At the r²SCAN level, LuPt$_{2}$Si [Pnma] shows a V$_{zz}$ at the Lu nucleus of -10.6 ×10²¹ V/m², an EFG asymmetry parameter η at the Lu site of 0.41, a magnitude of the Lu quadrupole coupling constant of 893 MHz, a max. NQR freq. (Lu) of 188 MHz and a V$_{zz}$ at the Si nucleus of 1.63 ×10²¹ V/m².